Within r²SCAN+rVV10, amorphous 93.6TiO2–6.4Nb2O5 (mol%) (remark: a learned potential made the glass) is found to have a vibrational contribution to the entropy at room temperature of 2.10 k_B per atom and a ZPVE of 74.1 meV atom⁻¹.
amorphous 25.8In2O3–30.2SiO2–28.9SnO2–15.1MgO (mol%) was studied in r²SCAN+rVV10 (remark: a learned potential made the glass), where its vibrational contribution to the entropy at room temperature equals 2.30 k_B per atom and its ZPVE equals 75.2 meV atom⁻¹.
Within r²SCAN+rVV10, amorphous Ge23Sb22In6Se49 (remark: a learned potential made the glass) is found to have a vibrational contribution to the entropy at room temperature of 5.10 k_B per atom and a ZPVE of 24.0 meV atom⁻¹.
amorphous 32.3Al2O3–25.2B2O3–31.5SiO2–11ZnO (mol%) was studied in r²SCAN+rVV10 (remark: a learned potential made the glass), where its vibrational contribution to the entropy at room temperature equals 1.67 k_B per atom and its ZPVE equals 105 meV atom⁻¹.
amorphous Si74C26 (ρ = 2.487 g/cm³) was studied in r²SCAN+rVV10 (remark: a learned potential made the glass), where its vibrational contribution to the entropy at room temperature equals 1.86 k_B per atom and its ZPVE equals 78.4 meV atom⁻¹.
Within r²SCAN+rVV10, amorphous 66.7SiO2–20.3CaO–9.6P2O5–3.4Al2O3 (mol%) (remark: a learned potential made the glass) is found to have a vibrational contribution to the entropy at room temperature of 1.86 k_B per atom and a ZPVE of 98.5 meV atom⁻¹.
Within r²SCAN+rVV10, amorphous C78H16Si6 (ρ = 2.163 g/cm³) (remark: a learned potential made the glass) is found to have a vibrational contribution to the entropy at room temperature of 0.738 k_B per atom and a ZPVE of 178 meV atom⁻¹.
Within r²SCAN+rVV10, amorphous 32ZrO2–5GeO2–63TeO2 (mol%) (remark: a learned potential made the glass) is found to have a vibrational contribution to the entropy at room temperature of 2.69 k_B per atom and a ZPVE of 64.6 meV atom⁻¹.